* CeScSb (I4/mmm): DFT-r2SCAN volume of the unit cell 339.5 Å³, number of atoms in the cell 12
* TlErTe2 (R-3m): r2SCAN+rVV10 unit-cell volume (hexagonal axes, 12 atoms) 401.4 Å³
* orthorhombic BaCr2O4 (Pmmn): DFT-HSE06 volume of the conventional unit cell 374.4 Å³, number of atoms in the cell 28, volume per atom 13.37 Å³
* LaZr4S8 (R-3m): DFT-r2SCAN unit-cell volume (hexagonal axes) 946.9 Å³, number of formula units Z 3, volume per atom 24.28 Å³
* orthorhombic Bi3NF6 (Pbcm): DFT-r2SCAN unit cell volume 615.6 Å³, number of formula units Z 4, volume per atom 15.39 Å³
* CaLaMgTaO6 (Pc): DFT-HSE06 volume of the unit cell 246.4 Å³, number of atoms in the cell 20
* monoclinic YRuH6 (C2/m): DFT-r2SCAN volume of the conventional unit cell (Z = 2) 127.7 Å³
* LaCoIr (Imma): DFT-PBEsol unit cell volume (Z = 4) 203.5 Å³
* triclinic C12H10Cl2HgN2O4 (P-1): r2SCAN+D3(BJ) unit cell volume 341.3 Å³, number of formula units Z 1
* D022 titanium trialuminide: DFT-PBEsol unit cell volume (Z = 2) 124.6 Å³
* rhombohedral Sc2SiS (R-3m): BEEF-vdW cell volume (hexagonal axes, Z = 3) 231.5 Å³
* tetragonal TaTi2InB (P4/mmm): TM volume of the unit cell 80.57 Å³, number of atoms in the cell 5
* B2 NiTi: DFT (LDA) volume of the conventional unit cell (2 atoms) 25.34 Å³
* tetragonal Sc5GaN6 (P4/mmm): DFT-PBEsol unit-cell volume (12 atoms) 131.4 Å³
* tetragonal Ir5Pt (P4/mmm): vdW-DF-cx cell volume V (6 atoms) 86.26 Å³, volume per atom 14.38 Å³
* orthorhombic BaZnCdGa2 (Imm2): PET-OMAD-S (machine-learned potential) cell volume (Z = 2) 227.3 Å³
* monoclinic Mo2VS6 (C2/m): rev-vdW-DF2 volume of the conventional unit cell (18 atoms) 322.4 Å³
* Ag3CuAu2Sn2 (Pm): PET-OMat-S (machine-learned potential) unit cell volume (8 atoms) 151.1 Å³, volume per atom 18.89 Å³
* triclinic Ba2SbAs3P2 (P1): DFT-PBEsol unit cell volume 217.0 Å³, number of formula units Z 1, volume per atom 27.13 Å³
* Ga2AlIn4P7 (Imm2): DFT-PBEsol unit-cell volume 644.7 Å³, number of formula units Z 2
* cubic tin telluride: r2SCAN+rVV10 unit cell volume 255.2 Å³, number of formula units Z 4
* rhombohedral In2Al5P4As3 (R3m): PET-MAD-S 1.6 (machine-learned potential) volume of the conventional unit cell (hexagonal axes, Z = 3) 964.7 Å³
* NaSbBr4 (C2/c): r2SCAN+rVV10 volume of the conventional unit cell (Z = 4) 763.0 Å³, volume per atom 31.79 Å³
* hexagonal TaGeSe2 (P-6m2): DFT (LDA) cell volume (4 atoms) 83.48 Å³